DFT results

r2SCAN meta-GGA gives the chalcopyrite ZnSnP2(110) surface [I-42d] (outermost layer P, subsurface ZnSn) an outer atoms move out from slab middle (P) of 0.08 Å.
r2SCAN meta-GGA predicts that the Y2Pd2In(201) surface [P4/mbm] (outermost layer Pd, subsurface Y) has an outer atoms move out from slab middle (Pd) of -0.20 Å.
r2SCAN meta-GGA predicts that the Y6In2O(110) surface [Fm-3m] (outermost layer a half layer of Y, subsurface Y2In2O) has an outer atoms move out from slab middle (Y) of -0.33 Å.
r2SCAN meta-GGA gives the SrSn3(0001) surface [R-3m] (outermost layer Sr, subsurface 3 Sn) an outer atoms move out from slab middle (Sr) of -0.53 Å.
r²SCAN+U gives the FePtSbO6(10-10) surface [P-31c] (outermost layer a half layer of Fe2O4, subsurface PtSbO4) an outer atoms move out from slab middle (O) of 0.00 Å and an outer atoms move out from slab middle (Fe) of -0.36 Å.
r2SCAN meta-GGA predicts that the LaCu2(10-10) surface [P6/mmm] (outermost layer Cu, subsurface La) has an outer atoms move out from slab middle (Cu) of -0.09 Å.
r²SCAN+rVV10 gives the (001) surface of Zr3Te2 [I4/mmm] (ending in Te over Zr) an outer atoms move out from slab middle (Te) of 0.01 Å.
r2SCAN meta-GGA gives the (001) surface of LaPd6Bi [P4/mmm] (ending in half a plane of PdBi over 2 Pd) an outer atoms move out from slab middle (Bi) of -0.33 Å and an outer atoms move out from slab middle (Pd) of -0.35 Å.